Crystal	Space group	Method	Theoretical band gap [eV]
orthorhombic technetium manganese boride TcMn₂B	Cmcm	r2SCAN meta-GGA	0.0
tetragonal lanthanum iridium gold arsenide La₂Ir₄AuAs₃	P4̄m2	r2SCAN meta-GGA	0.0
tetragonal rhodium tungsten oxide Rh₂WO₆	P4₂/mnm	r2SCANh	0.9
tetragonal Sr₂YbSbBr₃	P4/mmm	HSE06 hybrid DFT	2.0